First-principles data

At the MACE-MPA-0 (machine-learned potential) level, PdCo2 (P-3m1) shows a unit cell volume (3 atoms) of 37.96 Å³ and a volume per atom of 12.65 Å³.